First-principles data

Li2MgSnSe2Te2 (space group C2) | DFT (LDA) | unit cell volume (Z = 2): 438.0 Å³
ReNi5 (space group P-62m) | OFR2 | unit cell volume: 65.92 Å³ | number of atoms in the cell: 6
RuPtMn2 (space group F-43m) | MACE-MPA-0 (machine-learned potential) (remark: not the ground state) | unit cell volume: 230.4 Å³ | number of formula units Z: 4
MgAg2SiS4 (space group P-42m) | DFT (LDA) | unit cell volume (Z = 1): 162.8 Å³
Sb2SSeTe (space group C2/m) | MACE-MPA-0+D3(BJ) (machine-learned potential) | unit cell volume (20 atoms): 556.4 Å³
Ag5SiO4 (space group Pnnm) | r²SCANh | unit cell volume: 565.2 Å³ | number of formula units Z: 4
Ba2TeF2 (space group I4/mmm) | rev-vdW-DF2 | unit cell volume: 265.0 Å³ | number of formula units Z: 2
zinc-blende ZnS | DFT-r2SCAN | unit cell volume (8 atoms): 156.3 Å³
RbPdF6 (space group R-3) | DFT-r2SCAN | unit cell volume (hexagonal axes, 24 atoms): 364.3 Å³
Mg2CdCu3O6 (space group Cm) | MACE-MPA-0 (machine-learned potential) | unit cell volume: 303.5 Å³ | number of atoms in the cell: 24
NaGeI3 (space group P2_1/m) | DFT-PBE | unit cell volume (10 atoms): 417.5 Å³ | volume per atom: 41.75 Å³
HfSc3 (space group P-6m2) | DFT (LDA) | unit cell volume (4 atoms): 87.31 Å³